{"formula": "tetragonal CaHf₂Pb₂", "sg": "P4/nmm", "xc": "MACE-MPA-0 (machine-learned potential)", "unit cell volume (Z = 2) [Å³]": 284.5}
{"formula": "monoclinic Mg₂Sn₂P₃As", "sg": "C2", "xc": "r2SCAN", "unit cell volume [Å³]": 410.3, "number of formula units Z": 2}
{"formula": "tetragonal Lu₂CrO₆", "sg": "I-42m", "xc": "r2SCAN+rVV10", "unit cell volume (18 atoms) [Å³]": 228.4, "volume per atom [Å³]": 12.69}
{"formula": "tetragonal RuCuAl₄", "sg": "I422", "xc": "PET-MAD-S 1.6 (machine-learned potential)", "unit cell volume (Z = 2) [Å³]": 194.8}
{"formula": "tetragonal HfSe₂", "sg": "P4₂/nmc", "xc": "MACE-MPA-0 (machine-learned potential)", "unit cell volume [Å³]": 144.3, "number of atoms in the cell": 6}
{"formula": "omeiite (OsAs2)", "sg": "Pnnm", "xc": "PBE", "unit cell volume [Å³]": 104.5, "number of formula units Z": 2, "volume per atom [Å³]": 17.42}
{"formula": "orthorhombic Nb₂O₅", "sg": "Cmcm", "xc": "PBE+D3(BJ)", "unit cell volume [Å³]": 394.5, "number of atoms in the cell": 28}
{"formula": "tetragonal Fe₄Ga₃Ge", "sg": "P4/mmm", "xc": "PBEsol", "unit cell volume (8 atoms) [Å³]": 92.57, "volume per atom [Å³]": 11.57}
{"formula": "cubic LuOH", "sg": "F-43m", "xc": "PBEsol+D3(BJ)", "unit cell volume (12 atoms) [Å³]": 131.8}
{"formula": "triclinic Ti₄VO₈", "sg": "P1", "xc": "r2SCAN+U+rVV10", "unit cell volume (13 atoms) [Å³]": 147.3, "volume per atom [Å³]": 11.33}
{"formula": "tetragonal KRb₃Li₄Te₄", "sg": "I4mm", "xc": "PET-MAD-S 1.6+D3(BJ) (machine-learned potential)", "unit cell volume [Å³]": 736.5, "number of formula units Z": 2}
{"formula": "LuAuSe2", "sg": "Pnnm", "xc": "r2SCAN+rVV10", "unit cell volume [Å³]": 193.0, "number of formula units Z": 2}
{"formula": "orthorhombic NbMo₇", "sg": "Cmmm", "xc": "r2SCAN", "unit cell volume (16 atoms) [Å³]": 254.2}
{"formula": "hexagonal Lu₂Fe₃O₇", "sg": "P6₃/mmc", "xc": "r2SCAN", "unit cell volume [Å³]": 289.7, "number of formula units Z": 2}
{"formula": "monoclinic Li₂In₂SiSe₆", "sg": "Cc", "xc": "PBE+D3", "unit cell volume (Z = 4) [Å³]": 1078, "volume per atom [Å³]": 24.50}
{"formula": "tetragonal Cs₂TiBr₅I", "sg": "I4mm", "xc": "r2SCANh+SOC", "unit cell volume (Z = 2) [Å³]": 662.8}
{"formula": "tetragonal SrCu₂O₂", "sg": "I4₁/amd", "xc": "r2SCAN+rVV10", "unit cell volume [Å³]": 287.0, "number of formula units Z": 4, "volume per atom [Å³]": 14.35}
{"formula": "monoclinic Ag₂CdGeSe₃Te", "sg": "Cm", "xc": "HSE06", "unit cell volume [Å³]": 447.9, "number of formula units Z": 2}
{"formula": "trigonal CaZn₅O₆", "sg": "P3m1", "xc": "PBEsol", "unit cell volume [Å³]": 150.9, "number of formula units Z": 1}
{"formula": "cubic CsFeO₂", "sg": "P2₁3", "xc": "HSE06", "unit cell volume (Z = 8) [Å³]": 604.8}
{"formula": "orthorhombic RuB₂", "xc": "PBEsol", "unit cell volume [Å³]": 53.04, "number of formula units Z": 2, "volume per atom [Å³]": 8.840}
{"formula": "cubic SrO₂", "sg": "Pa-3", "xc": "r2SCAN", "unit cell volume (Z = 4) [Å³]": 190.7}
{"formula": "trigonal In₂PAs", "sg": "P3m1", "xc": "GFN1-xTB (tight binding)", "unit cell volume [Å³]": 109.0, "number of formula units Z": 1}
{"formula": "rhombohedral Cd₅Te₄S", "sg": "R3m", "xc": "r2SCAN", "unit cell volume (hexagonal axes) [Å³]": 994.5, "number of formula units Z": 3}
{"formula": "orthorhombic HfTa₂WSi₂", "sg": "Fmm2", "xc": "HSE06", "unit cell volume [Å³]": 386.6, "number of formula units Z": 4}
{"formula": "LiBaB9O15", "sg": "R-3c", "xc": "MS2", "unit cell volume (hexagonal axes) [Å³]": 1791, "number of formula units Z": 6}
{"formula": "orthorhombic RbPbLaF₆", "sg": "Imm2", "xc": "r2SCAN+U", "unit cell volume [Å³]": 323.1, "number of atoms in the cell": 18}
{"formula": "ReMnGe2", "sg": "Pmn21", "xc": "r2SCAN", "unit cell volume [Å³]": 123.7, "number of formula units Z": 2}
{"formula": "trigonal In₃Al₃P₅As", "sg": "P3m1", "xc": "r2SCAN", "unit cell volume (Z = 1) [Å³]": 281.4}
{"formula": "InAlPSb", "sg": "R3m", "xc": "PBEsol", "unit cell volume (hexagonal axes) [Å³]": 323.6, "number of atoms in the cell": 12}
{"formula": "orthorhombic AlBN₂", "sg": "Amm2", "xc": "PBE+D3(BJ)", "unit cell volume (Z = 6) [Å³]": 257.4}
{"formula": "orthorhombic LaNiSi₂", "sg": "Cmcm", "xc": "revTPSS", "unit cell volume (16 atoms) [Å³]": 281.0}